First-principles data

Within PBEsol+DMFT, triclinic Mo5Ta (P-1) is found to have a linear specific heat coefficient γ of 8.118 mJ/(mol K²).
Within PBEsol+DMFT, rhombohedral GaNiMg2O6 (R3) (+0.5% biaxial strain in the (0001) plane) is found to have a linear specific heat coefficient γ of 8.17 mJ/(mol K²).
tetragonal InZr6Sc (P4/mmm) was studied in r²SCAN, where its energy above the hull (EAH) equals 56 meV/atom, its crystal binding energy relative to isolated atoms equals 5.18 eV atom⁻¹, its density of states at the Fermi energy equals 1.05 per eV per atom, its bare linear specific-heat coefficient γ_b equals 19.84 mJ/(mol K²) and its ρ_calc equals 6.39 g/cc.
Within r²SCAN, BaPd2Sn (P63/mmc) is found to have an energy above the hull (EAH) of 25 meV/atom, a crystal binding energy relative to isolated atoms of 4.11 eV atom⁻¹, a density of states at the Fermi energy of 0.58 per eV per atom, a bare linear specific-heat coefficient γ_b of 5.44 mJ/(mol K²), a ρ_calc of 7.48 g/cc and a formation energy E_f calculated with spin–orbit coupling (SOC) of -0.727 eV atom⁻¹.
glassy Zr–La–Ta–Cu (51 at.% Zr, 20 at.% La, 19 at.% Ta and 10 at.% Cu) was studied in r²SCAN (remark: a learned potential made the glass; the alloy has partly unmixed), where its DOS at E_F equals 1.1 per eV per atom and its γ_bare equals 3.1 ×10⁻⁴ k_B/K per atom.
Within r²SCAN, monoclinic ZrTeO5 (C2/c) is found to have a molar heat capacity at constant volume at 50 K of 14.0 J/(mol K), a molar heat capacity at constant volume at 100 K of 49.0 J/(mol K), a molar heat capacity at constant volume at 200 K of 100.1 J/(mol K), a molar heat capacity at constant volume at 298 K of 127.4 J/(mol K), a molar heat capacity at constant volume at 600 K of 158.9 J/(mol K) and a molar heat capacity at constant volume at 1000 K of 168.7 J/(mol K).
Within r²SCAN, tetragonal Pd9FeSb2 (P4/mmm) is found to have an energy above the hull (EAH) of 38 meV/atom, a crystal binding energy relative to isolated atoms of 4.19 eV atom⁻¹, a density of states at the Fermi energy of 0.43 per eV per atom, a bare linear specific-heat coefficient γ_b of 12.1 mJ/(mol K²), a ρ_calc of 11.14 g/cc and a formation energy E_f calculated with spin–orbit coupling (SOC) of -0.295 eV atom⁻¹.
tetragonal LuCaS2 (P4/mmm) was studied in GGA-PBEsol, where its S at 298.15 K equals 117.32 J/(mol K).
Within r2SCAN, quasi-harmonic to first order, at constant pressure, with the electrons' part, if any, Mn4Co4SbAs3 (P-43m) is found to have a constant-pressure heat capacity C_p at 300 K computed with the r2SCAN functional of 288 J/(mol K).
Sc3NS2 (P-3m1) was studied in r²SCAN, where its energy above the hull (EAH) equals 77 meV/atom, its crystal binding energy relative to isolated atoms equals 5.86 eV atom⁻¹, its density of states at the Fermi energy equals 0.38 per eV per atom, its bare linear specific-heat coefficient γ_b equals 5.28 mJ/(mol K²) and its ρ_calc equals 3.83 g/cc.
YSc3S4 (Pm-3m) was studied in r²SCAN, where its mean coefficient of linear thermal expansion at T = 300 K equals 12.73 10⁻⁶/K, its overall Grueneisen parameter (T = 300 K) equals 1.937, its isobaric heat capacity at 300 K equals 187.92 J/(mol K) and its S at 298.15 K equals 225.52 J/(mol K).
Within PBEsol+DMFT, Au6NiBi (P4/mmm) (on the lattice of Pd6NiBi) is found to have a linear specific heat coefficient γ of 7.688 mJ/(mol K²).
MgZr2Fe (P4/mmm) was studied in r²SCAN, where its energy above the hull (EAH) equals 106 meV/atom, its crystal binding energy relative to isolated atoms equals 4.42 eV atom⁻¹, its density of states at the Fermi energy equals 0.64 per eV per atom, its bare linear specific-heat coefficient γ_b equals 6.00 mJ/(mol K²) and its ρ_calc equals 5.53 g/cc.
Within r2SCAN+rVV10, rhombohedral Pb2O3 (R-3) is found to have a S_vib(50 K) of 21.5 J/(mol K), a S_vib(100 K) of 52.5 J/(mol K), a S_vib(200 K) of 105.0 J/(mol K), a S_vib(298 K) of 144.5 J/(mol K), a S_vib(600 K) of 224.5 J/(mol K) and a S_vib(1000 K) of 286.5 J/(mol K). Experimentally, Pb2O3 (P21/c) has a standard entropy of 152 J/(mol K) (298.15 K).
Within PBEsol+DMFT, cubic Cr4TaTi (F-43m) (-2% biaxial strain in the (110) plane) is found to have a linear specific heat coefficient γ of 10.290 mJ/(mol K²).
Gd2Ni12As7 (P-6) was studied in r²SCAN, where its energy above the hull (EAH) equals 0.0 meV/atom, its crystal binding energy relative to isolated atoms equals 4.54 eV atom⁻¹, its density of states at the Fermi energy equals 0.51 per eV per atom, its bare linear specific-heat coefficient γ_b equals 25.2 mJ/(mol K²) and its ρ_calc equals 8.94 g/cc.
Within r²SCAN, orthorhombic GaCuMg (Imma) is found to have an energy above the hull (EAH) of 19 meV/atom, a crystal binding energy relative to isolated atoms of 3.02 eV atom⁻¹, a density of states at the Fermi energy of 0.25 per eV per atom, a bare linear specific-heat coefficient γ_b of 1.80 mJ/(mol K²) and a ρ_calc of 5.68 g/cc.
Within r²SCAN, tetragonal AlNi4Zr5 (P4/m) is found to have an energy above the hull (EAH) of 15 meV/atom, a crystal binding energy relative to isolated atoms of 5.53 eV atom⁻¹, a density of states at the Fermi energy of 0.59 per eV per atom, a bare linear specific-heat coefficient γ_b of 14.0 mJ/(mol K²) and a ρ_calc of 7.01 g/cc.
Within r²SCAN, tetragonal Ga3InPd4Ba2 (P-4m2) is found to have an energy above the hull (EAH) of 55 meV/atom, a crystal binding energy relative to isolated atoms of 3.83 eV atom⁻¹, a density of states at the Fermi energy of 0.54 per eV per atom, a bare linear specific-heat coefficient γ_b of 12.7 mJ/(mol K²) and a ρ_calc of 7.72 g/cc.
Within r2SCAN, harmonic, hexagonal TaHfP2 (P63/mmc) is found to have an ω_upper/ω_lower of the lowest phonon gap (r2SCAN, 1 for no gap) of 2.53, a r2SCAN ZPE of 39.2 meV/atom and a S_vib(298 K, r2SCAN) of 128.8 J/(mol K).
orthorhombic ZnAg2Ca6 (Fmmm) was studied in r²SCAN, where its energy above the hull (EAH) equals 28 meV/atom, its crystal binding energy relative to isolated atoms equals 2.38 eV atom⁻¹, its density of states at the Fermi energy equals 0.83 per eV per atom, its bare linear specific-heat coefficient γ_b equals 17.55 mJ/(mol K²) and its ρ_calc equals 3.14 g/cc.
Within r²SCAN, tetragonal InPd3Ca2Ge4 (P-4m2) is found to have an energy above the hull (EAH) of 56 meV/atom, a crystal binding energy relative to isolated atoms of 4.05 eV atom⁻¹, a density of states at the Fermi energy of 0.43 per eV per atom, a bare linear specific-heat coefficient γ_b of 10.2 mJ/(mol K²) and a ρ_calc of 6.79 g/cc.
Within r²SCAN, triclinic Nb9Te8 (P1) is found to have an energy above the hull (EAH) of 0.0 meV/atom, a crystal binding energy relative to isolated atoms of 4.96 eV atom⁻¹, a density of states at the Fermi energy of 0.50 per eV per atom, a bare linear specific-heat coefficient γ_b of 19.9 mJ/(mol K²), a ρ_calc of 7.48 g/cc and a formation energy E_f calculated with spin–orbit coupling (SOC) of -0.480 eV atom⁻¹.
hexagonal SrB3F12 (P63/m) was studied in r²SCAN, where its molar heat capacity at constant volume at 50 K equals 104 J/(mol K), its molar heat capacity at constant volume at 100 K equals 166 J/(mol K), its molar heat capacity at constant volume at 200 K equals 238 J/(mol K), its molar heat capacity at constant volume at 298 K equals 288 J/(mol K), its molar heat capacity at constant volume at 600 K equals 357 J/(mol K) and its molar heat capacity at constant volume at 1000 K equals 382 J/(mol K).